{"formula": "Sr2SnO(PO4)2", "sg": "C2/c", "xc": "r²SCAN", "centroid of the Sr-projected phonon DOS [cm⁻¹]": 125, "centroid of the Sn-projected phonon DOS [cm⁻¹]": 211, "centroid of the P-projected phonon DOS [cm⁻¹]": 641, "centroid of the O-projected phonon DOS [cm⁻¹]": 496}
{"formula": "MgHgZn2Se4", "sg": "I-42m", "case": "Hg vacancy", "xc": "r2SCAN+rVV10 with HSE06 band edges", "remark": "further charges may be stable", "ZPL (e⁻ capture at q = -1) [eV]": 0.94, "structural relaxation energy after a defect of charge -1 captures an electron [eV]": 0.47, "⟨ħω⟩ (e⁻ capture, initial q = -1) [meV]": 21, "lower bound on the Huang–Rhys factor S for electron capture in charge state -1": 22.2, "classical electron capture barrier for charge state -1 [eV]": 0.12, "vertical emission energy for radiative electron capture by the -1 state [eV]": 0.47}